{"compound": "Mg2Co3Ga", "space_group": "R-3m, No. 166", "system": "(0001) biaxial strain, ε = -2%", "method": "SevenNet-l3i5 (machine-learned potential)", "energy relative to the unstrained cell [meV/atom]": 6.636, "mean in-plane stress, positive in tension [GPa]": -3.971}
{"compound": "MgMnCu4Zn2", "space_group": "P4/mmm, No. 123", "method": "DFT (PBEsol)", "volume [Å³ per atom]": 12.9}
{"compound": "Cu6Zn3Sn3Se4S8", "space_group": "Cm, No. 8", "system": "antimony at the tin position, at (0.0, 0, 0.51), Wyckoff 2a", "method": "r2SCAN with HSE06 band edges", "zero phonon line (hole capture at charge 0) [eV]": 0.53, "relaxation energy (hole capture at charge 0) [eV]": 0.11, "mean phonon energy (hole capture at charge 0) [meV]": 24, "lower bound on the Huang Rhys factor (hole capture at charge 0)": 4.7, "classical barrier to nonradiative capture (hole capture at charge 0) [eV]": 0.37, "emission peak if radiative (hole capture at charge 0) [eV]": 0.41}
{"compound": "V2PtN", "space_group": "P63/mmc, No. 194", "method": "DFT (r2SCAN)", "remark": "The state that began with all its spins parallel has lost its moments, and lies 1.5 meV per spin above this order in r2SCAN, which is far less than parallel spins do in the model. So its spins don't follow the model, and none of these values can be relied on", "Neel temperature [K]": 84, "magnon bandwidth [meV]": 154}
{"compound": "Cu2SnTaTe5", "space_group": "P-1", "method": "r2SCAN+rVV10", "volume [Å³ per atom]": 28.7}
{"compound": "YRhAl5", "space_group": "P4/mmm, No. 123", "method": "DFT (r2SCAN)", "remark": "metallic, and in good metals electrons carry most of the heat", "electronic thermal conductivity by Wiedemann Franz at 300 K [W/(m K)]": 65, "bulk over shear modulus": 1.40, "longitudinal sound speed [km/s]": 6.79, "transverse sound speed [km/s]": 4.11, "mean sound speed [km/s]": 4.54, "Debye temperature [K]": 516, "minimum lattice thermal conductivity [W/(m K)]": 1.2}
{"compound": "Ti3Ta3Sn2", "space_group": "R32, No. 155", "method": "DFT (r2SCAN)", "sizes of spin moments (with spin-orbit coupling, Ti) [μB]": 0.38, "net spin moment (with spin-orbit coupling) [μB per formula unit]": 1.99}
{"compound": "BaSi(PO4)2", "space_group": "C2/m, No. 12", "system": "chlorine at the oxygen position, Wyckoff 4i, at 0.32 0 0.88 in direct coordinates", "method": "DD-RSH-CAM", "transition level above valence band (+1/-1) [eV]": 6.06, "transition level below conduction band (+1/-1) [eV]": 3.84}
{"compound": "Zr3CoB7", "space_group": "Cmcm, No. 63", "method": "DFT (r2SCAN)", "colour CIELAB (L*)": 75, "colour CIELAB (a*)": 1, "colour CIELAB (b*)": 5, "colour CIELAB (C*)": 5}
{"compound": "TaVRu", "space_group": "I4mm, No. 107", "method": "r2SCAN with spin–orbit coupling", "magnetic anisotropy constant [MJ/m³]": -2.15, "magnetic anisotropy energy [meV per magnetic atom]": -0.60}
{"compound": "Fr2NaAlF6", "space_group": "Fm-3m, No. 225", "method": "DFT (r2SCAN)", "lowest optical phonon at the zone centre (negative if imaginary) [cm⁻¹]": 67.74}
{"compound": "TiNbSb", "space_group": "P4/nmm, No. 129", "method": "vdW-DF-cx", "volume [Å³ per atom]": 18.5}
{"compound": "orthorhombic inverse perovskite Ca3GeO", "space_group": "Pnma, No. 62", "system": "mobile electrons", "method": "HSE06 with spin–orbit coupling", "Seebeck coefficient at 900 K (doping 1e+18 per cm³) [μV/K]": -297, "Seebeck coefficient at 900 K (doping 1e+19 per cm³) [μV/K]": -333, "Seebeck coefficient at 900 K (doping 1e+20 per cm³) [μV/K]": -162}
{"compound": "Ca6CuAg5", "space_group": "Cmmm", "method": "DFT (r2SCAN)", "elastic constant (C44) [GPa]": 18.7, "elastic constant (C55) [GPa]": 18.3, "elastic constant (C66) [GPa]": 13.5}
{"compound": "Sc6Ni5Ge", "space_group": "Immm, No. 71", "method": "DFT (r2SCAN)", "resistivity times mean free path along worst axis [×10⁻¹⁶ Ω m²]": 12.3}
{"compound": "(11-20)-oriented CsScCdCl6 surface", "space_group": "P312, No. 149", "system": "10.0 Å slab", "method": "DFT-LDA", "calculated band gap [eV]": 3.01}